r2SCAN+rVV10 gives the single-layer ZrSe3/VS2 interface a unrelaxed work of separation of 0.315 J/m², a spacing of 3.30 Å, a work function of the contact of 5.67 eV and a change of vacuum level on adding the sheet of -0.171 eV.
PET-OMat-S (machine-learned potential) predicts that Sr2Pt2Sn intermetallic [Immm] has a lowest optical phonon at the zone centre (negative if imaginary) of 57.63 cm⁻¹.
r2SCAN gives Ge2 O6 Zr1 [P-31m] a highest polar longitudinal frequency of 776 cm-1.
r2SCAN predicts that the calcium copper antimonide CaCu2Sb2 [I4/mmm] has a mean Bader basin volume (Ca) of 15.4 Å³, a mean Bader basin volume (Cu) of 16.1 Å³ and a mean Bader basin volume (Sb) of 31.2 Å³.
r2SCAN+rVV10 with HSE06 band edges predicts that substitutional Ba on the Cs site (BaCs) in cesium tetrathioarsenate (Cs3AsS4) [Pnma] (8d (0.04, 0.54, 0.3), at the defect's most favourable chemical potentials) (remark: further charges may be stable) has a formation energy with Fermi level in mid gap of 0.34 eV.
r2SCAN gives Y3C4 [P4/mnc] (at 300 K) (remark: metallic, and in good metals electrons carry most of the heat; the lattice part leaves out scattering by electrons, so may be too high) a lattice thermal conductivity (a) of 3.9 W/(m K), a lattice thermal conductivity (b) of 3.9 W/(m K) and a lattice thermal conductivity (c) of 2.5 W/(m K).
r2SCAN predicts that La1 O6 Rh1 Sb1 [P312] has a shear modulus of 53.8 GPa, a Young's modulus of 144 GPa, a Poisson ratio of 0.34, a density of 6.14 g/cm³, a hydrostatic bulk modulus of 141 GPa and a universal anisotropy index of 0.68.
r2SCAN predicts that substitutional Ag on the Rh site (AgRh) in HfZrMoRh intermetallic [F-43m] (site fraction 1/8) has a lattice constant a of 6.576 Å, a mean distance from the doped site to its 8 nearest neighbours of 2.901 Å and a change in volume per atom of 0.823 %.
r2SCAN gives Ba3Pd3In intermetallic [Cmcm] a reflectance (450 nm) of 42 %, a reflectance (550 nm) of 45 %, a reflectance (633 nm) of 48 % and a reflectance (650 nm) of 49 %.
r2SCAN predicts that antiperovskite manganese copper nitride [Pm-3m] has a log moment slope with log volume of 0.58 and a hydrostatic bulk modulus of 136 GPa.
r2SCAN+rVV10 predicts that CsSmS2 [P63/mmc] has a bulk modulus of 46 GPa.
r2SCAN predicts that the (100) Ge2 Hf1 O6 surface [C2/c] (top layer O, then Ge, O and O, from the bulk band edges) has a surface ionization energy of 8.53 eV.